Simulation summary

CaAgAuIn (space group F-43m) by DFT-HSE06 (remark: doubtful: the cells may differ in a second way, such as a distortion that only some of them made, so their differences needn't come from the stated change) => Γ-point frequency of the computational cell's topmost phonon branch 201.4 cm^-1
MoWTe4 (space group Pmm2) by rev-vdW-DF2 => Γ-point frequency of the computational cell's topmost phonon branch 275.5 cm^-1, ΔH_mix relative to MoTe2 (P-6m2) and WTe2 (P-6m2) -4.350 meV per atom
CdTe (space group P42/mnm) by DFT-PBEsol => Γ-point frequency of the computational cell's topmost phonon branch 159.7 cm^-1
CuAgCdSnSTe3 (space group P1) by DFT-r2SCAN => Γ-point frequency of the computational cell's topmost phonon branch 292.1 cm^-1, ΔH_mix relative to Ag2CdSnSTe3 (Cm) and Cu2CdSnSTe3 (Cm) -2.199 meV per atom